crystal  symmetry  functional  result  lab value
Ca2NiO6Pt  P21/c  r²SCAN+U  site-resolved magnetic moment (Ni) 1.55 μ_B; site-resolved magnetic moment (Pt) -0.47 μ_B  -
AlLaSiY  Amm2  r2SCAN  site-resolved magnetic moment (La) 0.09 μ_B; site-resolved magnetic moment (Y) 0.10 μ_B  -
CrF6KMg  P-31c  r²SCAN+U  site-resolved magnetic moment (Cr) 2.42 μ_B  -
Ca2LiO6Pu  P21/c  r²SCAN+U  site-resolved magnetic moment (Pu) 1.22 μ_B  -
CoPd2Pt2  I4/mmm  r2SCAN  site-resolved magnetic moment (Co) 2.29 μ_B; site-resolved magnetic moment (Pd) 0.23 μ_B; site-resolved magnetic moment (Pt) 0.37 μ_B  -
NaCeSe2  R-3m  r²SCAN+rVV10  site-resolved magnetic moment (Ce) 1.01 μ_B  -
AgCScY2  P4/mmm  r2SCAN  site-resolved magnetic moment (Y) 0.04 μ_B; site-resolved magnetic moment (Sc) 0.08 μ_B; site-resolved magnetic moment (Ag) 0.07 μ_B  -
K4NaO12U3  Im-3m  r2SCAN  site-resolved magnetic moment (U) 0.03 μ_B  -
gamma-Fe  -  r2SCAN  site-resolved magnetic moment (Fe) 2.93 μ_B  ordered moment 0.7 μB (γ, for Fe, neutron diffraction)
AuOScY2  P4/mmm  r2SCAN  site-resolved magnetic moment (Sc) 0.05 μ_B  -
CoMnNiSi  F-43m  r2SCAN  site-resolved magnetic moment (Mn) 3.55 μ_B; site-resolved magnetic moment (Co) 1.54 μ_B; site-resolved magnetic moment (Ni) 0.76 μ_B  -
Ti4FeCo3  P4/mmm  r2SCAN  site-resolved magnetic moment (Ti) -0.42 μ_B; site-resolved magnetic moment (Fe) 1.49 μ_B  -
Cu2MgMn4O24P6  C2  r²SCAN+U  site-resolved magnetic moment (Cu) -0.75 μ_B  -
FePb3Zr5  P63/mcm  r2SCAN  site-resolved magnetic moment (Fe) 2.34 μ_B; site-resolved magnetic moment (Pb) 0.04 μ_B  -
Br7Cs3Mo  Cm  r²SCAN+U+rVV10  site-resolved magnetic moment (Mo) 1.67 μ_B  -
Sr3Fe2NbO9  P-3m1  r²SCAN+U  site-resolved magnetic moment (Fe) 3.77 μ_B; site-resolved magnetic moment (Nb) 0.03 μ_B  -
NiPd2  Immm  r2SCAN  site-resolved magnetic moment (Ni) 1.07 μ_B  -
CdPuCl6  C2/m  r²SCAN+rVV10  site-resolved magnetic moment (Pu) 3.86 μ_B  -
BaCaZn2  Amm2  r2SCAN  site-resolved magnetic moment (Ba) 0.05 μ_B; site-resolved magnetic moment (Ca) 0.03 μ_B  -
Ag5Br8Cr  Cmmm  r²SCAN+U+rVV10  site-resolved magnetic moment (Cr) 2.96 μ_B  -
CaMg30O32Ti  P4/mmm  r²SCAN+U  site-resolved magnetic moment (Ti) 1.27 μ_B  -
CrFeRu2  P4/mmm  r2SCAN  site-resolved magnetic moment (Cr) -2.62 μ_B; site-resolved magnetic moment (Fe) 2.76 μ_B; site-resolved magnetic moment (Ru) 0.42 μ_B  -
Y12Ni6Zn  Im-3  r2SCAN  site-resolved magnetic moment (Y) 0.03 μ_B; site-resolved magnetic moment (Ni) 0.06 μ_B  -
Ce2ClH2P  P-3m1  r2SCAN  site-resolved magnetic moment (Ce) 0.92 μ_B; site-resolved magnetic moment (P) -0.04 μ_B  -